| compound | symmetry | method | refractive index in the long-wavelength limit | electronic contribution to the dielectric constant | n at 589 nm | long-wavelength Δn | refractive-index anisotropy at 589 nm | direct absorption edge (α = 1 μm⁻¹) [eV] |
|---|---|---|---|---|---|---|---|---|
| CuAlHfS4 | Imma, No. 74 | r2SCAN shifted to the HSE06 gap | 2.87 | 8.21 | 3.05 | 0.188 | 0.103 | 1.16 |
| CuMnTaO6 | P42nm, No. 102 | r2SCAN+U shifted to the HSE06 gap | 2.82 | 7.96 | 3.62 | 0.023 | 0.307 | 2.16 |
| CoFeGe2O6 | C2/c, No. 15 | r2SCAN+U shifted to the HSE06 gap | 1.94 | 3.75 | 1.99 | 0.054 | 0.066 | 2.70 |
| Li8As2Se | Immm | r2SCAN shifted to the HSE06 gap | 2.52 | 6.34 | 2.75 | 0.073 | 0.130 | 2.55 |